Calculated properties

crystal & symmetry & case & functional & remark & result & measured \\
\hline
Cd₀.₇₅Mn₀.₂₅Se & No. 216 & configurationally random alloy & r2SCAN+rVV10 & - & mean nearest-neighbor Cd–Se bond distance 2.64 Å; mean nearest-neighbor Mn–Se bond distance 2.54 Å & - \\
Ta2Se3 & P21/m & -2% biaxial strain in the (010) plane & PBEsol & - & calculated VBM–CBM gap 0.00 eV & - \\
GdCrTeO₆ & No. 163 & - & r2SCAN+U & - & O quadrupolar coupling constant CQ (absolute value) 5.99 MHz; max. NQR freq. (O) 1.67 MHz & - \\
La₅Zn₂Sb & No. 140 & - & r2SCAN & - & Fermi-level DOS including spin-orbit effects 0.78 per eV per atom & - \\
A15 Mo₃Si & - & - & r2SCAN & - & Mo 4d contribution to N(EF) in states per eV per Mo atom 0.51; Si 3p contribution to N(EF) in states per eV per Si atom 0.11 & - \\
CdZn3SeTe2S & Pm & - & Stillinger-Weber (force field) & - & Voigt–Reuss–Hill shear modulus 31.11 GPa; modulus of elasticity (Hill average) 81.52 GPa; highest Γ-point phonon frequency of the simulation cell 404.1 cm⁻¹; mixing enthalpy with respect to Amm2 CdZn₃SeTe₃ and Amm2 CdZn₃SeS₃ 22.36 meV atom⁻¹; ν_VRH 0.310; polycrystalline longitudinal sound velocity 4.582 km s⁻¹ & - \\
Ge₃Sn₂C₃ & No. 42 & - & HSE06 & - & lowest zone-center optical phonon frequency (negative if imaginary) 115.6 cm⁻¹ & - \\
Al2O3 & P21/m & - & r2SCAN & - & distance to the convex hull 93 meV atom⁻¹; cohesion energy 6.36 eV atom⁻¹; volumetric mass density 3.31 g/cm³ & Al2O3 (phase not stated): density 3.99 g/cm³ (298 K); Al2O3 (rhombohedral, R-3c): cohesive energy 6.38 eV per atom (atomization enthalpy at 298 K, thermochemical cycle) \\
SrOs₂P₂ & No. 139 & - & r2SCAN & - & high-frequency edge of the phonon DOS 411 cm⁻¹; arithmetic mean of the phonon frequencies 213 cm⁻¹; ΘD from the first moment of the phonon DOS 409 K; largest frequency gap in the phonon band structure 144 cm⁻¹; vibrational zero-point energy 39.6 meV atom⁻¹; specific heat cv at 298 K 0.211 kJ/(kg K) & - \\
amorphous In–Ga–O (22.8 at.% In, 17.2 at.% Ga and 60 at.% O) & - & - & r2SCAN+rVV10 & a learned potential made the glass & specific mass 6.22 g/cm³ & - \\
PbHoCuSe₃ & No. 62 & - & r2SCAN & 4f levels left out & distance to the convex hull 0.0 meV atom⁻¹; volumetric mass density 7.72 g/cm³; formation enthalpy with spin-orbit coupling -1.152 eV atom⁻¹ & PbHoCuSe3 (orthorhombic): density 7.827 g/cm³ (X-ray) \\
TiTeSe₄ & No. 74 & p-type conduction & r2SCAN + SOC & The undoped crystal's own electrons and holes change the coefficient by 10 μV/K or more up to 10¹⁸ per cm³ at 300 K, up to 10¹⁹ at 600 K and up to 10²⁰ at 900 K, and the second set's often at heavier doping and lower temperature too. Those values hang on the gap, and on giving electrons and holes the same relaxation time. r2SCAN usually makes a gap too narrow. HSE06 gives these bands a gap of 0.45 eV & Seebeck coefficient S at T = 300 K and doping concentration 1e+18 cm⁻³ 213 uV/K; Seebeck coefficient S at T = 300 K and doping concentration 1e+19 cm⁻³ 92 uV/K; Seebeck coefficient S at T = 300 K and doping concentration 1e+20 cm⁻³ 66 uV/K & - \\
Y₈SiAs₃Te₄ & No. 166 & - & r2SCAN+rVV10 & - & real part of the relative permittivity at 633 nm 6.6; imaginary dielectric function ε2(633 nm) 6.8 & - \\
TiIrCuIn & F-43m & -1.6% biaxial strain in the (111) plane & vdW-DF3-opt1 & - & electronic DOS in a window of about ±0.2 eV centered on the Fermi energy 0.823 states/eV per atom; average Fermi velocity 2.927 10⁵ m/s & - \\
Hf2NiRuSb2 & I-42d & - & r2SCAN & - & valence-band hole effective mass within the ab plane 0.67 m_e; hole effective mass along the c axis 0.66 m_e & - \\
La₃Ag₂Al & No. 123 & - & r2SCAN & - & average atomic basin volume of lanthanum from Bader analysis 25.2 Å3; average atomic basin volume of silver from Bader analysis 30.2 Å3; average atomic basin volume of aluminum from Bader analysis 30.3 Å3 & - \\
AgCoO₂(0001) [P6₃/mmc]/WSe₂(0001) [P6₃/mmc] stack & - & - & r2SCAN+rVV10 with HSE06 band edges & - & valence band offset of the film with respect to the substrate -0.140 eV; conduction band offset of the film with respect to the substrate 1.24 eV & - \\
Hf₂BBi & No. 166 & - & r2SCAN & - & CIE L* 81; CIE a* 1; yellowness (b*) 6; CIELAB chroma C* 6 & - \\
Ca₉As₃N₂ & No. 164 & - & r2SCAN & - & elastic stiffness C11 101 GPa; elastic stiffness C12 29.4 GPa; elastic stiffness C13 21.9 GPa; elastic stiffness C33 106 GPa; elastic stiffness C44 28.3 GPa; elastic stiffness C14 -10.0 GPa & - \\
ZrH₂As₂O₆ & No. 164 & - & r2SCAN+D4 & - & net magnetic moment μ 0.00 μB/atom & - \\
BiGaSeO6 & P312 & on the lattice of BiGaTeO6 & DD-r2SCANH & - & calculated Eg^dir 3.453 eV & - \\
In2MoO4(TeO3)2 & P21/c & - & r2SCAN+rVV10 & - & average net Bader charge per In atom 2.04 e; average net Bader charge per Mo atom 2.73 e; average net Bader charge per Te atom 2.47 e; average net Bader charge per O atom -1.17 e & - \\
BaAg₃Si₂ & No. 12 & - & r2SCAN & - & shortest Si–Si bond length 2.33 Å; shortest Ag–Si distance 2.57 Å; shortest Ba–Si distance 3.43 Å & - \\
Fe₃RhPt₁₂ & No. 123 & - & r2SCAN & - & cell volume per atom 14.7 Å3/atom & - \\